DFT results

Formula & Symmetry & Case & Method & Result \\
\hline
SrSiS$_{3}$ & C2/m & - & r2SCAN & V$_{zz}$ at the Sr nucleus 4.04 ×10²¹ V/m²; Sr quadrupolar asymmetry parameter η$_{Q}$ 0.07; Sr NQCC (absolute value) 29.8 MHz; max. NQR freq. (Sr) 4.97 MHz; V$_{zz}$ at the Si nucleus -2.84 ×10²¹ V/m²; Si quadrupolar asymmetry parameter η$_{Q}$ 0.95 \\
Mg-Bi compound Mg$_{3}$Bi$_{2}$ & R$\bar{3}$c & (0001) surface plane, 11.5 Å slab & MS-PBEl & surface electron affinity 4.43 eV \\
Co-Nb-In compound Co$_{2}$NbIn & P4/mmm & - & r2SCAN & ρ × λ (worst axis) 127 ×10⁻¹⁶ Ω m² \\
CsSbF6 & R-3 & - & r2SCAN & Sb NQCC (absolute value) 17.5 MHz; max. NQR freq. (Sb) 5.25 MHz; V$_{zz}$ at the F nucleus 15.3 ×10²¹ V/m²; F quadrupolar asymmetry parameter η$_{Q}$ 0.06 \\
PbZrO4 & I41/a & electrons & r2SCAN+SOC & maximum PF/τ at 600 K with a Seebeck coefficient of at least 100 μV/K in magnitude 7.1 ×10¹⁰ W/(m K² s); maximum PF/τ at 900 K with a Seebeck coefficient of at least 100 μV/K in magnitude 14 ×10¹⁰ W/(m K² s) \\
SrMgPd & Pnma & (001) surface, ending in Sr over Pd & r2SCAN & azimuthally averaged tensile surface stress 0.6 N/m \\
cesium sodium neptunium selenide (Cs$_{3}$NaNp$_{2}$Se$_{6}$) & C2/m & - & r2SCAN+rVV10 & energy above hull (E$_{hull}$) 0.0 meV per atom; energy of cohesion 4.08 eV per atom; ρ 5.76 g/cm3; E$_{form}$ (SOC) -1.613 eV per atom \\
Hg2SeTe & P3m1 & on the lattice of Cd2SeTe & r2SCAN & lowest optical phonon frequency at Γ (imaginary shown as negative) 13.97 cm⁻¹ \\
BaZnO2 & Cmcm & at 300 K & r2SCAN & lattice contribution to the thermal conductivity along a within one grain of size 100 nm 4.5 W/(m K); intragranular κ$_{lat}$ along the b axis (grain size 100 nm) 2.3 W/(m K); κ$_{L}$ along c in a single 100 nm grain 3.2 W/(m K) \\
B$_{4}$As$_{3}$N & P$\bar{4}$3m & - & r2SCAN & atomic volume 11.5 Å³/atom \\
calcium yttrium silicide (CaY$_{2}$Si$_{2}$) & P4/mbm & - & r2SCAN & ω$_{p}$ 2.08 eV; root-mean-square Fermi velocity 3.46 ×10⁵ m/s; ρ$_{0}$ × λ 40.2 ×10⁻¹⁶ Ω m²; ω$_{p}$,min 2.03 eV; highest plasma frequency ω$_{p}$ in any direction 2.18 eV; resistivity × MFP along the best axis 34.8 ×10⁻¹⁶ Ω m² \\
ScNiC2 & P4/nmm & - & r2SCAN & Sc 3d partial density of states at the Fermi level per eV per Sc atom 0.42; Ni 3d partial density of states at the Fermi level per eV per Ni atom 0.81; C 2p partial density of states at the Fermi level per eV per C atom 0.17 \\